Computed values

La5CdSi2 in I4/mcm was studied in r2SCAN meta-GGA, where its plasma frequency equals 1.86 eV, its rms Fermi velocity equals 2.12 ×10⁵ m/s, its resistivity times mean free path equals 32.2 ×10⁻¹⁶ Ω m², its lowest plasma frequency equals 1.79 eV, its highest plasma frequency equals 2.01 eV and its resistivity times mean free path along best axis equals 29.3 ×10⁻¹⁶ Ω m². Within r2SCAN meta-GGA, PdPt₄Sb in P1̄ is found to have a plasma frequency of 3.63 eV, a rms Fermi velocity of 3.38 ×10⁵ m/s, a resistivity times mean free path of 14.1 ×10⁻¹⁶ Ω m², a lowest plasma frequency of 3.22 eV, a highest plasma frequency of 4.09 eV and a resistivity times mean free path along best axis of 12.0 ×10⁻¹⁶ Ω m².